* monoclinic Sn3IrS in C2/c: r²SCAN+rVV10 total magnetic moment per atom 0.00 μB/atom